Computed values

| Compound | Space group | Functional | High-frequency dielectric constant | Frequency of the softest optical mode at the Brillouin-zone center [cm-1] | Highest Γ-point phonon frequency including LO–TO splitting [cm-1] | Average frequency of the IR-active modes [cm-1] |
|---|---|---|---|---|---|---|
| monoclinic As4Ga2Sr3 | C2/c, No. 15 | r2SCAN | 9.20 | 53 | 252 | 105 |